Q: What does r2SCAN meta-GGA give for HfTaGa [Fmmm]?
A: The elastic constant C44 is 85.9 GPa, the elastic constant C55 is 140 GPa and the elastic constant C66 is 131 GPa.